Within DFT (PBEsol), a neutral missing N atom (V_N) in ZrTiN (No. 12) (36-atom simulation cell, with respect to the elemental phases) is found to have an energy of formation of 4.5 eV.
Within r2SCAN meta-GGA, Rb5CuSbAs (No. 160) is found to have a volume per atom of 37 Å³ per atom.
KLiSn2Br6 (No. 146) was studied in DFT-LDA, where its average electron effective mass equals 0.67 m0.
Within r2SCAN meta-GGA, MnFe2Co3 (010) (No. 65) (6.0 Å thick) (remark: doubtful: it includes the strain energy of another functional's geometry) is found to have a surface energy of 2.4 J m⁻².
Within DFT-LDA, Pt7Co4 (No. 2) is found to have a net magnetic moment μ of 0.9 μB/atom.
MoTe2O7 (P21/c) was studied in r2SCAN meta-GGA, where its mass density equals 5.13 g/cm^3, its ΔE vs. competing phases equals -9 meV per atom and its cohesion energy equals 4.48 eV atom⁻¹.
Within HSE06 hybrid DFT, Ti3Cu4Si2 (10-10) (No. 189) (5.2 Å thick) (remark: doubtful: it includes the strain energy of another functional's geometry) is found to have a surface energy of 2.4 J m⁻².
Mn3TeO8 (No. 1) was studied in r2SCAN+U, where its E_f equals -1.7 eV atom⁻¹.
Within r2SCAN+U, RaY2NiO5 (No. 71) is found to have an energy above the ground-state hull of 0.0 meV per atom, a mass density of 7.16 g/cm^3 and a formation energy per atom including spin-orbit coupling of -3.085 eV atom⁻¹.
Within r2SCAN+rVV10 with HSE06 band edges, AgLaOS(001) covered by MgO(100), coincidence cell 3 is found to have a barrier height for holes going from MgO to AgLaOS of -2.52 eV and a barrier height for electrons going from AgLaOS to MgO of 1.78 eV.
Within MACE-MPA-0 (machine-learned potential), SrLaPt2Ga2 (No. 164) is found to have a frequency of the lowest Γ-point optical mode (negative values denote imaginary frequencies) of 52.48 cm-1.
Interstitial Ru in Pb2ZrTiO6 (R3m) was studied in HSE06 hybrid DFT (remark: further charges may be stable), where its (4+/2+) charge transition level above the VBM equals 1.34 eV, its (4+/2+) charge transition level below the CBM equals 2.57 eV, its (2+/+) charge transition level above the VBM equals 2.24 eV, its (2+/+) charge transition level below the CBM equals 1.66 eV, its (+/0) charge transition level above the VBM equals 2.65 eV and its (+/0) charge transition level below the CBM equals 1.25 eV.